{"compound": "amorphous Ni66Si34", "method": "DFT-r2SCAN", "remark": "a learned potential made the glass", "vibrational entropy (300 K) [k_B per atom]": 3.26, "zero-point vibrational energy [meV atom⁻¹]": 43.2}
{"compound": "a-Bi0.61Al0.32Ge0.07Ox", "method": "r2SCAN+rVV10", "remark": "a learned potential made the glass", "vibrational entropy (300 K) [k_B per atom]": 2.89, "zero-point vibrational energy [meV atom⁻¹]": 64.0}